When the (010) surface plane of TiNiF<sub>8</sub> in Pnma is calculated with r2SCAN+rVV10, the surface χ (semilocal DFT) is 9.22 eV and the surface ionization energy (IE) calculated with a semilocal XC functional is 10.80 eV.

When the (001) surface plane of Al<sub>3</sub>CsSb<sub>2</sub>Te<sub>2</sub> in P4<sub>2</sub>/mmc is calculated with r2SCAN+rVV10, the surface χ (semilocal DFT) is 0.35 eV and the surface ionization energy (IE) calculated with a semilocal XC functional is 1.69 eV.

When the (010) surface plane of Ti<sub>12</sub>GeW<sub>2</sub>O<sub>32</sub> in Fmmm is calculated with r2SCAN+rVV10 (remark: from the mean of two faces 0.3 eV apart; about 0.6 eV less on a face of like energy), the surface χ (semilocal DFT) is 5.33 eV and the surface ionization energy (IE) calculated with a semilocal XC functional is 7.65 eV.

We ran r2SCAN+rVV10 on the (0001) surface plane of CaGeBr<sub>4</sub> in R-3m and found that its surface χ (semilocal DFT) is 4.33 eV and its surface ionization energy (IE) calculated with a semilocal XC functional is 6.76 eV.